{"compound": "NbVO5", "space_group": "Pmn21", "method": "r2SCAN+D3(BJ)", "average volume per atom [Å³/atom]": 13.0}
{"compound": "InBiO4", "space_group": "Cmmm", "system": "+0.75% biaxial strain in the (001) plane", "method": "HSE06", "average volume per atom [Å³/atom]": 13.3}
{"compound": "ScNi4P2", "space_group": "P42/mnm", "method": "r²SCAN", "average volume per atom [Å³/atom]": 12.0}
{"compound": "KLi3O2", "space_group": "Pn-3m", "method": "r²SCAN", "average volume per atom [Å³/atom]": 12.9}